{"formula": "monoclinic MgTa2Ir3Sb3", "sg": "Cc", "case": "vacant Sb site, site 4a at 0.24 0.08 0.76", "xc": "r2SCAN with HSE06 band edges", "remark": "further charges may be stable", "charge-state transition level (0/+) referenced to the VBM [eV]": 0.20, "charge-state transition level (0/+) under the CBM [eV]": 1.32, "charge-state transition level (-/0) referenced to the VBM [eV]": 0.39, "charge-state transition level (-/0) under the CBM [eV]": 1.14, "charge-state transition level (2-/-) referenced to the VBM [eV]": 0.97, "charge-state transition level (2-/-) under the CBM [eV]": 0.55}
{"formula": "rhombohedral barium hexafluoroplumbate(IV)", "sg": "R-3", "case": "Pb-on-Ba antisite", "xc": "r2SCAN with HSE06 band edges", "remark": "further charges may be stable", "no-phonon line energy for electron trapping by the defect in charge state +2 [eV]": 3.50, "lattice relaxation energy for electron capture by the +2 charge state [eV]": 1.72, "mean energy of the phonons coupled to electron capture by a center of charge +2 [meV]": 37, "lower-bound estimate of the Huang–Rhys parameter S for electron trapping in charge state +2": 46.4, "classical activation energy for non-radiative electron capture by a centre of charge +2 [eV]": 0.46, "luminescence band maximum for radiative capture of an electron by the defect with charge +2 [eV]": 1.77}
{"formula": "IrRhCo8", "sg": "P21/m", "case": "2 + 2 superlattice", "xc": "DFT (PBEsol)", "calculated density [g cm⁻³]": 11.38, "⟨dNN⟩ [angstrom]": 2.439, "a [angstrom]": 6.134, "b-axis lattice constant [angstrom]": 2.543, "cell length c [angstrom]": 14.53, "conventional unit cell angle β [°]": 99.17}
{"formula": "monoclinic nickel tungsten oxide", "sg": "P2/c", "case": "-1% biaxial strain in the (010) plane", "xc": "DFT (r2SCAN)", "strong-absorption onset (α = 10 μm⁻¹) [eV]": 2.986, "R(589 nm) [%]": 23.06, "refractive index at 589 nm": 2.846, "imaginary part of the refractive index at 589 nm": 0.076, "refractive index at 193 nm": 1.765, "imaginary part of the refractive index at 193 nm": 1.247}
{"formula": "monoclinic Ba3P3N7", "sg": "P2/c", "xc": "DFT (r2SCAN)", "hole effective mass at 14° from [10−1] [m_e]": 0.88, "hole effective mass at 14° from [101] [m_e]": 1.7, "b-axis hole effective mass [m_e]": 32}
{"formula": "tetragonal HfZr2InB", "sg": "P4/mmm", "xc": "DFT (r2SCAN)", "Vzz at the B nucleus [×10²¹ V/m²]": -0.01}
{"formula": "tetragonal AgCuCdSnSe4", "sg": "I-4", "xc": "r2SCAN+rVV10", "N(EF) including spin-orbit coupling [per eV per atom]": 0.00}
{"formula": "monoclinic CeSeSI2", "sg": "C2/m", "xc": "r2SCAN+rVV10", "Vzz at the Se nucleus [×10²¹ V/m²]": 49.1, "asymmetry parameter η of the Se EFG tensor": 0.07, "Vzz at the S nucleus [×10²¹ V/m²]": 19.9, "asymmetry parameter η of the S EFG tensor": 0.05, "magnitude of the S quadrupole coupling constant [MHz]": 33.4, "position of the highest-frequency peak in the sulfur NQR spectrum [MHz]": 16.7}
{"formula": "orthorhombic ordered Cs0.25K0.5Na0.25Ge0.5Si0.5", "sg": "Pnma", "case": "(001)-oriented surface", "xc": "DFT (r2SCAN)", "γ_surf [J m-2]": 0.23}
{"formula": "monoclinic ScBiSe3", "sg": "P21/m", "xc": "DFT (PBEsol)", "remark": "doubtful", "direction-averaged optical dielectric constant": 12.02, "average lattice thermal conductivity at room temperature [W/(m K)]": 1.888, "mean phonon thermal conductivity κph at room temperature, excluding phonon-isotope scattering [W/(m K)]": 1.895, "mean long-wavelength refractive index": 3.466}
{"formula": "orthorhombic Ca5Ga6O14", "sg": "Cmc21", "xc": "DFT (r2SCAN)", "upper limit of the energy barrier to polarisation reversal [meV atom⁻¹]": 251, "upper limit on the depth of the polar energy well [meV atom⁻¹]": 133, "nonpolar reference energy per atom above the polar state [meV atom⁻¹]": 133}
{"formula": "monoclinic CrTa2O5N", "sg": "Pc", "xc": "r2SCAN+U", "Vzz at the Cr nucleus [×10²¹ V/m²]": -2.91, "asymmetry parameter η of the Cr EFG tensor": 0.53, "magnitude of the Cr quadrupole coupling constant [MHz]": 10.6, "position of the highest-frequency peak in the chromium NQR spectrum [MHz]": 5.53, "Vzz at the N nucleus [×10²¹ V/m²]": -2.91, "asymmetry parameter η of the N EFG tensor": 0.43}
{"formula": "tetragonal Sr2CuAu3Al4", "sg": "P-4m2", "xc": "DFT (r2SCAN)", "average QTAIM atomic volume of Sr [Å³]": 18.6, "average QTAIM atomic volume of Cu [Å³]": 21.6, "average QTAIM atomic volume of Au [Å³]": 35.2, "average QTAIM atomic volume of Al [Å³]": 10.8}
{"formula": "tetragonal Ti2VB2", "sg": "P4/mbm", "xc": "hybrid DFT (HSE06)", "lowest zone-center optical phonon frequency (negative if imaginary) [cm⁻¹]": 209.2}
{"formula": "VCu2", "sg": "Cmcm", "case": "on the lattice of VAu2", "xc": "hybrid DFT (HSE06)", "remark": "doubtful: the cell isn't fully relaxed", "N(E) within ~0.4 eV of EF [states/eV per atom]": 0.308, "spin polarization near the Fermi level [%]": -16.64, "largest atomic spin magnetic moment [μ_B]": 2.804}
{"formula": "ScHf2Si2", "sg": "P4/mbm", "case": "Sn substituting for Si, 1 in 12", "xc": "SCAN+rVV10", "N(E) within ~0.4 eV of EF [states/eV per atom]": 0.755}
{"formula": "Cs3Rb3VBr8", "sg": "R-3m", "xc": "r2SCAN+U+rVV10", "formation enthalpy [eV atom⁻¹]": -1.81}
{"formula": "tetragonal BaIr2P2", "sg": "I4/mmm", "xc": "PBEsol+SOC", "a-axis resistivity at room temperature [μΩ cm]": 40, "c-axis resistivity at room temperature [μΩ cm]": 43}
{"formula": "tetragonal Zr4N5", "sg": "I4/m", "xc": "DFT (r2SCAN)", "unscreened intraband plasma energy [eV]": 3.46, "unscreened plasma energy (minimum over polarisation directions) [eV]": 3.31, "ħω of the lowest plasmon [eV]": 1.46, "transparency window width above the plasmon energy [eV]": 0.61, "fraction of incident sunlight absorbed by an opaque specimen [%]": 64, "fraction of daylight transmitted by a 10-nm-thick film [%]": 65}
{"formula": "amorphous Fe36Co32Ta20W12", "xc": "DFT (r2SCAN)", "remark": "a learned potential made the glass", "harmonic lattice specific heat CV at 500 K [J g⁻¹ K⁻¹]": 0.250, "harmonic lattice specific heat CV at 600 K [J g⁻¹ K⁻¹]": 0.252}
{"formula": "La2SnAs", "sg": "Cmcm", "xc": "r2SCAN+rVV10", "mean ε2 over 800–2500 nm (interband only, no Drude term)": 13}
{"formula": "cubic VMnCo2", "sg": "Fm-3m", "xc": "DFT (r2SCAN)", "formation enthalpy [eV atom⁻¹]": -0.21}
{"formula": "tetragonal La2Pd2Pt5Sb", "sg": "P4/mbm", "xc": "DFT (r2SCAN)", "real part of the relative permittivity at 633 nm": 1.8, "imaginary part of the dielectric constant at a wavelength of 633 nm": 27}
{"formula": "tetragonal SrAl4Sb2O12", "sg": "I4/m", "case": "electrons in the conduction band", "xc": "HSE06+SOC", "Seebeck coefficient S at room temperature and doping concentration 1e+18 cm⁻³ [μV/K]": -383, "Seebeck coefficient S at room temperature and doping concentration 1e+19 cm⁻³ [μV/K]": -195, "Seebeck coefficient S at room temperature and doping concentration 1e+20 cm⁻³ [μV/K]": -60}